{"formula": "Cu2ScGe2", "sg": "I4/mmm, tetragonal", "xc": "r²SCAN", "reflectance at 450 nm [%]": 47, "reflectance at 550 nm [%]": 53, "reflectance at 633 nm [%]": 56, "reflectance at 650 nm [%]": 56}
{"formula": "La4BiPTe2", "sg": "P2/m", "xc": "r2SCAN+rVV10", "reflectance at 450 nm [%]": 32, "reflectance at 550 nm [%]": 29, "reflectance at 633 nm [%]": 27, "reflectance at 650 nm [%]": 26}
{"formula": "Cu2Ti4O", "sg": "Fd-3m, cubic", "xc": "r²SCAN", "reflectance at 450 nm [%]": 54, "reflectance at 550 nm [%]": 51, "reflectance at 633 nm [%]": 51, "reflectance at 650 nm [%]": 51}
{"formula": "Ga9Sr5", "sg": "R-3m, rhombohedral", "xc": "r²SCAN", "reflectance at 450 nm [%]": 58, "reflectance at 550 nm [%]": 58, "reflectance at 633 nm [%]": 58, "reflectance at 650 nm [%]": 58}
{"formula": "TaRhZn", "sg": "P63/mmc", "xc": "r²SCAN", "reflectance at 450 nm [%]": 58, "reflectance at 550 nm [%]": 59, "reflectance at 633 nm [%]": 56, "reflectance at 650 nm [%]": 56}
{"formula": "In5Rh4Ni", "sg": "P4/mmm, tetragonal", "xc": "r²SCAN", "reflectance at 450 nm [%]": 42, "reflectance at 550 nm [%]": 47, "reflectance at 633 nm [%]": 50, "reflectance at 650 nm [%]": 50}
{"formula": "Zr4C2Bi", "sg": "R-3m, rhombohedral", "xc": "r²SCAN", "reflectance at 450 nm [%]": 37, "reflectance at 550 nm [%]": 45, "reflectance at 633 nm [%]": 53, "reflectance at 650 nm [%]": 53}
{"formula": "Fe7Al2", "sg": "P-3m1", "xc": "r²SCAN", "reflectance at 450 nm [%]": 49, "reflectance at 550 nm [%]": 54, "reflectance at 633 nm [%]": 57, "reflectance at 650 nm [%]": 57}
{"formula": "WTa", "sg": "Pm-3m, cubic", "xc": "r²SCAN", "reflectance at 450 nm [%]": 48, "reflectance at 550 nm [%]": 47, "reflectance at 633 nm [%]": 53, "reflectance at 650 nm [%]": 56}
{"formula": "Y2Rh3Sn5", "sg": "Cmc21", "xc": "r²SCAN", "reflectance at 450 nm [%]": 49, "reflectance at 550 nm [%]": 50, "reflectance at 633 nm [%]": 49, "reflectance at 650 nm [%]": 49}
{"formula": "Pd3Te2Se6", "sg": "R-3, rhombohedral", "xc": "r²SCAN", "reflectance at 450 nm [%]": 40, "reflectance at 550 nm [%]": 43, "reflectance at 633 nm [%]": 45, "reflectance at 650 nm [%]": 44}
{"formula": "HfY5As6", "sg": "C2/m, monoclinic", "xc": "r²SCAN", "reflectance at 450 nm [%]": 38, "reflectance at 550 nm [%]": 38, "reflectance at 633 nm [%]": 37, "reflectance at 650 nm [%]": 37}